Formula	Symmetry	Functional	Remark	Total magnetic moment [μB per formula unit]
Tl3MnCl5 (thallium manganese chloride)	I4/mcm, tetragonal	mTASK	other calculations of this phase find no net moment	5.00
KAcCuO3 (potassium actinium copper oxide)	C2/m, monoclinic	r2SCAN+U	-	0.00
K2AgAs (potassium silver arsenide)	Cmcm, orthorhombic	r2SCAN+rVV10	-	0.00
K6MgSi8 (potassium magnesium silicide)	P2_12_12_1, orthorhombic	DFT (r2SCAN)	-	0.00
2H-silver gallate	-	r2SCAN+rVV10	-	0.00
Li6Al7O14 (lithium aluminum oxide)	R-3, rhombohedral	DFT (r2SCAN)	the magnetic order is undecided	0.99
CaAcAlHfO6	Pc	DFT (r2SCAN)	-	0.00
Fe3Al4Ge	P4/nmm	DFT (r2SCAN)	-	0.00
Ti2NiGe2 (titanium nickel germanide)	Pm, monoclinic	DFT (r2SCAN)	the magnetic order is undecided	0.07
MnSiP5	Cm, monoclinic	DFT (r2SCAN)	-	0.00
Cu3Zn2In3S8 (copper zinc indium sulfide)	P-4, tetragonal	DFT (r2SCAN)	-	0.00
ZrWCoSi2 (zirconium tungsten cobalt silicide)	I-4m2, tetragonal	DFT-PBEsol	another spin order may be lower	1.18
SrOs2As2 (strontium osmium arsenide)	I4/mmm, tetragonal	DFT (r2SCAN)	-	0.00
Lu2AsO4(N3)	P-1, triclinic	r2SCAN+rVV10	-	0.00
Ru-Cu-Ir compound RuCuIr2	Fm-3m, cubic	DFT-PBEsol	doubtful: two programs disagree under PBEsol; another spin order may be lower	1.59
Sr2Mn4SiGe3	Amm2	DFT-PBEsol	doubtful: it relaxed to a cell whose proportions differ from the given one's by over 8%; another spin order may be lower	8.12
cubic perovskite potassium trifluoronickelate	-	r2SCAN+D4	in its own antiferromagnetic order	0.00
rubidium fluoride (RbF)	I4_1/amd, tetragonal	r2SCAN+rVV10	-	0.00
Fe6AlGe (iron aluminum germanide)	P4/mmm, tetragonal	DFT (r2SCAN)	-	15.00
Cd2(CO3)F2	Pbcn, orthorhombic	hybrid DFT (HSE06)	-	0.00
Hf-Pd-Au compound HfPd2Au3	P4/mmm, tetragonal	DFT (r2SCAN)	-	0.00
AlSnTaO6 (aluminum tin tantalum oxide)	P4_2nm, tetragonal	DFT (r2SCAN)	-	0.00
NaHg2O2I	P6_222, hexagonal	DFT (r2SCAN)	-	0.00
CaMnCu3Ge3 (calcium manganese copper germanide)	P4/nmm, tetragonal	r2SCAN+rVV10	-	0.00
ZrMoN2 (zirconium molybdenum nitride)	P4/mmm, tetragonal	DFT (r2SCAN)	-	0.00
Fe6CdSi (iron cadmium silicide)	R-3m, rhombohedral	DFT (LDA)	another spin order may be lower	12.60
CrWCl5F	P1, triclinic	DFT (r2SCAN)	not the ground state	0.79
Y3GeC	Cmcm, orthorhombic	DFT (r2SCAN)	-	1.23
CaCoCu2	R3m	DFT (r2SCAN)	another spin order may be lower	1.75
ZrTi4N5 (zirconium titanium nitride)	I4/m, tetragonal	DFT (r2SCAN)	-	0.00
Ba2ZnGa	P21/m	DFT (r2SCAN)	the magnetic order is undecided	0.57
CaLa5Si12ON21	P1, triclinic	hybrid DFT (HSE06)	-	0.00